1. trigonal BaSi4O9 [P321, No. 150]: r2SCAN meta-GGA phonon mean free path at 50% cumulative lattice thermal conductivity at 300 K (BTE, r2SCAN) 19.4 nm, four-phonon scattering rate of heat-carrying phonons normalized to their total rate at 300 K (Boltzmann equation, r2SCAN functional) 6.6 %